First-principles data

r²SCAN+D4 gives orthorhombic HfO5S (space group Cmcm) a unit cell volume (28 atoms) of 449.4 Å³.
r²SCAN+rVV10 gives MnGeS3 (space group C2221) a volume of the conventional unit cell (20 atoms) of 450.2 Å³.
r²SCAN+rVV10 predicts that hexagonal AsHg3ISe4 (space group P63mc) has a cell volume of 519.5 Å³ and a number of formula units Z of 2.
DFT (r2SCAN) gives rhombohedral As13Cu3Ge3K4Zn4 (space group R3) a volume of the unit cell (hexagonal axes) of 1773 Å³, a number of atoms in the cell of 81 and a volume per atom of 21.89 Å³.
rVV10 gives orthorhombic Br4O4Sc3V (space group Fmm2) a conventional cell volume of 957.6 Å³ and a number of formula units Z of 4.
DFT (r2SCAN) gives tetragonal NO2SrTa (space group P4mm) a cell volume V (Z = 1) of 67.43 Å³.
DFT (r2SCAN) gives monoclinic AlInLa4Rh4 (space group C2/m) a volume of the unit cell (20 atoms) of 456.2 Å³.
SevenNet-0 (machine-learned potential) predicts that tetragonal Cl4FK2Ti (space group P4/mmm) has a unit cell volume (Z = 1) of 220.3 Å³.
rev-vdW-DF2 gives Pb4Sb3 (space group R-3m) a unit cell volume (hexagonal axes) of 693.2 Å³ and a number of atoms in the cell of 21.
DFT-PBE gives t-Se a cell volume V (3 atoms) of 88.80 Å³ and a volume per atom of 29.60 Å³.
r²SCAN+D3(BJ)-ATM predicts that epsilon-Au3In has a cell volume V (Z = 2) of 145.7 Å³.
DFT-PBEsol predicts that trigonal Ge5Si3 (space group P3m1) has a cell volume V of 172.7 Å³ and a number of formula units Z of 1.
WC gives fluorite-type Al2Pt (space group Fm-3m) a volume of the unit cell of 210.0 Å³ and a number of atoms in the cell of 12.
MACE-MPA-0 (machine-learned potential) gives Sr2Ni2Sb2N (space group P-1) a volume of the unit cell (7 atoms) of 152.1 Å³.
r²SCAN+U+rVV10 gives rhombohedral C3CrO6 (space group R-3c) a volume of the unit cell (hexagonal axes, Z = 12) of 1589 Å³.
DFT (r2SCAN) predicts that antifluorite Mg2Sn has a unit cell volume (Z = 4) of 309.0 Å³.
DFT (r2SCAN) gives orthorhombic As3B2Ga2N (space group Amm2) a unit-cell volume of 247.7 Å³ and a number of atoms in the cell of 16.
MACE-MPA-0 (machine-learned potential) predicts that Mg7Tl (space group P-6m2) has a cell volume of 185.2 Å³ and a number of formula units Z of 1.
BEEF-vdW predicts that orthorhombic Cu3InMg2 (space group Cmmm) has a cell volume V (12 atoms) of 198.1 Å³.
DFT (LDA) gives rhombohedral MgSSeZn (space group R3m) a unit-cell volume (hexagonal axes) of 535.1 Å³ and a number of atoms in the cell of 24.
rVV10 gives trigonal Se6SnTaTi (space group P3m1) a volume of the unit cell (Z = 1) of 217.8 Å³.
r²SCAN+U predicts that triclinic Li16Mn7O48Te8W (space group P1) has a unit cell volume of 769.6 Å³ and a number of atoms in the cell of 80.
DFT (r2SCAN) gives tetragonal Cu2O2Sr (space group I41/amd) a cell volume V (20 atoms) of 293.0 Å³.
PBE+D3(BJ) predicts that monoclinic GeS5Se3Sn3 (space group Pm) has a unit cell volume of 273.0 Å³ and a number of formula units Z of 1.
DFT-PBE predicts that PdNi3Ge2Si2 (space group Pm) has a unit cell volume (8 atoms) of 109.7 Å³.
vdW-DF-cx predicts that monoclinic HfO2 (space group P21/c) has a unit-cell volume of 137.0 Å³ and a number of atoms in the cell of 12.
DFT-PBE gives cubic B6Ca (space group Pm-3m) a volume of the unit cell (Z = 1) of 71.36 Å³.
DFT-PBEsol predicts that monoclinic Cr5InS8 (space group C2/m) has a volume of the unit cell of 491.1 Å³, a number of atoms in the cell of 28 and a volume per atom of 17.54 Å³.
OFR2 predicts that orthorhombic ordered HgS0.75Te0.25 (space group Amm2) has a unit cell volume of 447.0 Å³, a number of atoms in the cell of 16 and a volume per atom of 27.94 Å³.
vdW-DF-cx predicts that L10 AlTi has a cell volume of 31.81 Å³, a number of atoms in the cell of 2 and a volume per atom of 15.90 Å³.
DFT-PBEsol gives tetragonal AuBiO8W2 (space group I-4) a volume of the conventional unit cell (Z = 2) of 320.2 Å³.
r²SCAN+D3(BJ) gives monoclinic Br2HgI2Pb (space group C2/m) a unit-cell volume (12 atoms) of 434.8 Å³.